Computed values

r²SCAN+rVV10 predicts that CeBiOS2 (P4/nmm) has a DOS(E_F) of 0.73 per eV per atom.
DFT-r2SCAN predicts that NaBa3Y3Si6O20 (Ama2) has a principal component of the electric field gradient at the sodium site of -0.69 ×10²¹ V/m², an electric field gradient asymmetry η at the sodium nucleus of 0.22, a magnitude of the Na quadrupole coupling constant of 1.72 MHz and a highest NQR transition frequency for Na of 0.869 MHz.
PBEsol+DMFT at 600 K with a fixed double counting gives NbMnSb (F-43m) (double counting: fixed, bands: pbesol, kelvin: 600) a magnetic-ion share of the DMFT DOS at the gap edge where that share is smaller (0 if gapless or if a wide band sets the gap) of 0.00 %.
DFT-HSE06 predicts that FrLiHgS2 (I-4m2) ([110], [001] shear strain component = +0.75%) has a calculated band gap E_g of 2.06 eV.
DFT-r2SCAN predicts that La2Pt3Sn (P63/mmc) has a formation energy from the elements of -1.09 eV atom⁻¹.
DFT-r2SCAN gives Sc8Ga2Si (C2/m) an average Bader charge of Sc of 1.05 e, an average Bader charge of Ga of -2.63 e and an average Bader charge of Si of -2.88 e.
DFT-r2SCAN gives Ca5Au2 (C2/c) a Ca–Au nearest-neighbor distance of 2.97 Å.
DFT-r2SCAN predicts that ZnGa2Se3S (P1) has a frequency of the strongest IR mode of 335 1/cm, an absolute infrared intensity of the most intense band of 323 km/mol, a total intensity of the IR-active modes of 1614 km/mol and a highest polar LO phonon frequency of 361 1/cm.
DFT-PBEsol gives AuInTe2 (I-42d) a lowest zone-center optical phonon frequency (negative if imaginary) of 21.87 1/cm, a mean phonon thermal conductivity κ_ph at a temperature of 300 K of 0.647 W m⁻¹ K⁻¹, a 300 K lattice thermal conductivity (LTC) transverse to the c axis of 0.663 W m⁻¹ K⁻¹ and a mean κ_lat of the monoisotopic crystal at T = 300 K of 0.647 W m⁻¹ K⁻¹.
DFT-r2SCAN predicts that Pb2CdSe3 (C2/m) (remark: doubtful) has a mean electronic dielectric constant ε_∞ of 14.30 and an isotropically averaged refractive index n(λ → ∞) of 3.781.
r²SCAN with HSE06 band edges gives an O self-interstitial (O_i) in SrCu2O2 (I41/amd) an unpaired-spin count for q = 0 of 0.00, an unpaired-spin count for q = -1 of 1 and an unpaired-spin count for q = -2 of 0.00.
DFT-r2SCAN predicts that the (221) Ti3Co8ZnSi4 surface (Pm-3m) has an E_surf of 2.56 J m-2.